Simulation summary

cubic Ca₂NiCuH₆ (calcium nickel copper hydride) [Fm3̄m, no. 225], spin-orbit: if heavy by r²SCAN -> electrical resistivity due to phonon scattering at room temperature in the direction of highest conductivity (r²SCAN plus any spin-orbit coupling correction) 6.43 μΩ·cm, resistivity anisotropy ρ_max/ρ_min (r2SCAN, with any spin-orbit correction) 1.00, resistivity due to phonon scattering at 77 K, calculated with Ziman's formula 0.36 μΩ·cm, (1/ρ)(dρ/dT) of the phonon-limited resistivity at room temperature in r2SCAN with any SOC correction 0.716 % per K, Drude relaxation time at room temperature (r2SCAN, with any spin-orbit correction) 39.3 fs, r2SCAN plasma energy including any spin-orbit correction 4.40 eV